Simulation summary

Crystal & Symmetry & Functional & Result \\
\hline
HfPd$_6$Ga & #123 & PBEsol+DMFT at 600 K with a fixed double counting & magnetic-ion contribution to the states at the poorer edge of the DMFT gap (0 if there is no gap or a wide band sets it) 0.00 % \\
Zn$_2$Sn$_3$O$_8$ & #12 & r2SCAN & band center of the strongest IR absorption 404 cm⁻¹; band strength A of the most intense IR absorption 1527 km/mol; total infrared absorption intensity 7762 km/mol; largest ω$_{LO}$ among the polar modes 669 cm⁻¹ \\